First-principles data

formula & symmetry & functional & remark & result \\
\hline
BaZrBi2 & R-3m & r2SCAN+rVV10 & - & unit cell volume (hexagonal axes, 12 atoms) 407.4 Å³ \\
Au3Ag4In5 & Cm & PBEsol & - & unit cell volume (Z = 2) 471.7 Å³ \\
hcp Rh & P63/mmc & SCAN & - & unit cell volume (2 atoms) 27.06 Å³ \\
MgGa5O8 & F-43m & r2SCAN & - & unit cell volume (56 atoms) 595.8 Å³ \\
Fe2MnSi & Fm-3m & PBEsol & - & unit cell volume 168.6 Å³; number of formula units Z 4 \\
In4Ga3P5Sb2 & R3m & PET-OMat-S (machine-learned potential) & - & unit cell volume (hexagonal axes) 906.4 Å³; number of atoms in the cell 42; volume per atom 21.58 Å³ \\
Cd2Hg2SeTe3 & Amm2 & PBEsol & - & unit cell volume 528.5 Å³; number of formula units Z 2 \\
rutile-type IrO2 & - & PET-OMATPES (a learned potential that was trained on r2SCAN), at its own relaxed structure and not DFT's & - & unit cell volume (Z = 2) 64.62 Å³ \\
marcasite-type OsP2 & Pnnm & B3LYP & - & unit cell volume 91.32 Å³; number of formula units Z 2; volume per atom 15.22 Å³ \\
Cu2O(O2) & P2/c & r2SCAN+U & - & unit cell volume 100.9 Å³; number of atoms in the cell 10; volume per atom 10.09 Å³ \\
SrLa2O4 & Pnma & r2SCAN & - & unit cell volume 466.5 Å³; number of formula units Z 4; volume per atom 16.66 Å³ \\
BiOF & P213 & r2SCAN & - & unit cell volume 200.2 Å³; number of atoms in the cell 12 \\
Na3Os5Pb2 & P-3m1 & r2SCAN & - & unit cell volume (Z = 8) 1713 Å³ \\
Nb2AlC MAX phase & - & r2SCAN & - & unit cell volume (8 atoms) 116.4 Å³ \\
BC8 Sn & - & GFN1-xTB (tight binding) & - & unit cell volume 479.7 Å³; number of atoms in the cell 16 \\
Dy3Tl5 & Cmcm & r2SCAN & - & unit cell volume 843.8 Å³; number of formula units Z 4; volume per atom 26.37 Å³ \\
RbBaTa2Nb3O9 & P4mm & r2SCAN & - & unit cell volume 211.0 Å³; number of atoms in the cell 16 \\
triclinic CuWO4 & P-1 & HSE06 & not the ground state & unit cell volume (Z = 2) 136.7 Å³; volume per atom 11.39 Å³ \\
TbCdSn & P63/mmc & r2SCAN & - & unit cell volume 307.3 Å³; number of atoms in the cell 12; volume per atom 25.61 Å³ \\
orthorhombic GeS & - & r2SCAN & - & unit cell volume 177.2 Å³; number of formula units Z 4 \\
Hg3MgZn3Se7 & P1 & HSE06 & - & unit cell volume (14 atoms) 365.8 Å³; volume per atom 26.13 Å³ \\
LiNO3 & R-3c & PBEsol & - & unit cell volume (hexagonal axes, Z = 6) 283.4 Å³ \\
Ca2AuZn2 & Immm & vdW-DF-cx & - & unit cell volume (10 atoms) 214.6 Å³; volume per atom 21.46 Å³ \\
NaGaTe2 & I4/mcm & HSE06+D3 & - & unit cell volume 419.4 Å³; number of formula units Z 4 \\